r2SCAN run on V2H (space group I41/amd) finished: ratio of absorption cross-section to particle volume for a small sphere suspended in water at wavelengths of 400 to 700 nm = 10 μm²/μm³, ratio of absorption cross-section to particle volume for a small sphere suspended in water at wavelengths of 700 to 1350 nm = 4.8 μm²/μm³
r2SCAN run on Y8P3SeS4 (space group R-3m) finished: ratio of absorption cross-section to particle volume for a small sphere suspended in water at wavelengths of 400 to 700 nm = 23 μm²/μm³, ratio of absorption cross-section to particle volume for a small sphere suspended in water at wavelengths of 700 to 1350 nm = 21 μm²/μm³
r2SCAN run on Rh3NbHf4 (space group Pmmm, orthorhombic) finished: ratio of absorption cross-section to particle volume for a small sphere suspended in water at wavelengths of 400 to 700 nm = 16 μm²/μm³, ratio of absorption cross-section to particle volume for a small sphere suspended in water at wavelengths of 700 to 1350 nm = 4.2 μm²/μm³
r2SCAN run on NbSnS2 (space group P63/mmc, hexagonal) finished: ratio of absorption cross-section to particle volume for a small sphere suspended in water at wavelengths of 400 to 700 nm = 16 μm²/μm³, ratio of absorption cross-section to particle volume for a small sphere suspended in water at wavelengths of 700 to 1350 nm = 6.7 μm²/μm³
r2SCAN run on TaGe2 (space group I4/mmm) finished: ratio of absorption cross-section to particle volume for a small sphere suspended in water at wavelengths of 400 to 700 nm = 9.2 μm²/μm³, ratio of absorption cross-section to particle volume for a small sphere suspended in water at wavelengths of 700 to 1350 nm = 4.5 μm²/μm³
r2SCAN run on Mn2PuSi2 (space group I4/mmm, tetragonal) finished: ratio of absorption cross-section to particle volume for a small sphere suspended in water at wavelengths of 400 to 700 nm = 15 μm²/μm³, ratio of absorption cross-section to particle volume for a small sphere suspended in water at wavelengths of 700 to 1350 nm = 4.5 μm²/μm³
r2SCAN run on In2Pt7MgP2 (space group I4/mmm, tetragonal) finished: ratio of absorption cross-section to particle volume for a small sphere suspended in water at wavelengths of 400 to 700 nm = 16 μm²/μm³, ratio of absorption cross-section to particle volume for a small sphere suspended in water at wavelengths of 700 to 1350 nm = 4.5 μm²/μm³
r2SCAN run on In5ZnCa6 (space group Cmmm, orthorhombic) finished: ratio of absorption cross-section to particle volume for a small sphere suspended in water at wavelengths of 400 to 700 nm = 24 μm²/μm³, ratio of absorption cross-section to particle volume for a small sphere suspended in water at wavelengths of 700 to 1350 nm = 6.6 μm²/μm³
r2SCAN run on Rh2Ge3 (space group C2/m, monoclinic) finished: ratio of absorption cross-section to particle volume for a small sphere suspended in water at wavelengths of 400 to 700 nm = 11 μm²/μm³, ratio of absorption cross-section to particle volume for a small sphere suspended in water at wavelengths of 700 to 1350 nm = 5.4 μm²/μm³
r2SCAN run on TlNa (space group Fd-3m, cubic) finished: ratio of absorption cross-section to particle volume for a small sphere suspended in water at wavelengths of 400 to 700 nm = 13 μm²/μm³, ratio of absorption cross-section to particle volume for a small sphere suspended in water at wavelengths of 700 to 1350 nm = 3.5 μm²/μm³
r2SCAN run on Sc3YSe4 (space group Cmmm, orthorhombic) finished: ratio of absorption cross-section to particle volume for a small sphere suspended in water at wavelengths of 400 to 700 nm = 43 μm²/μm³, ratio of absorption cross-section to particle volume for a small sphere suspended in water at wavelengths of 700 to 1350 nm = 8.7 μm²/μm³
r2SCAN run on AlGaLa (space group P-6m2, hexagonal) finished: ratio of absorption cross-section to particle volume for a small sphere suspended in water at wavelengths of 400 to 700 nm = 14 μm²/μm³, ratio of absorption cross-section to particle volume for a small sphere suspended in water at wavelengths of 700 to 1350 nm = 5.4 μm²/μm³
r2SCAN run on Ca4SnSb (space group P4/mmm) finished: ratio of absorption cross-section to particle volume for a small sphere suspended in water at wavelengths of 400 to 700 nm = 9.7 μm²/μm³, ratio of absorption cross-section to particle volume for a small sphere suspended in water at wavelengths of 700 to 1350 nm = 3.1 μm²/μm³
r2SCAN run on Ru4BaB4 (space group P42/n, tetragonal) finished: ratio of absorption cross-section to particle volume for a small sphere suspended in water at wavelengths of 400 to 700 nm = 12 μm²/μm³, ratio of absorption cross-section to particle volume for a small sphere suspended in water at wavelengths of 700 to 1350 nm = 4.7 μm²/μm³
r2SCAN run on Ba2Zn3Al5 (space group P-4m2) finished: ratio of absorption cross-section to particle volume for a small sphere suspended in water at wavelengths of 400 to 700 nm = 14 μm²/μm³, ratio of absorption cross-section to particle volume for a small sphere suspended in water at wavelengths of 700 to 1350 nm = 5.8 μm²/μm³
r2SCAN run on LaPd2Zn9 (space group I41/amd) finished: ratio of absorption cross-section to particle volume for a small sphere suspended in water at wavelengths of 400 to 700 nm = 18 μm²/μm³, ratio of absorption cross-section to particle volume for a small sphere suspended in water at wavelengths of 700 to 1350 nm = 3.8 μm²/μm³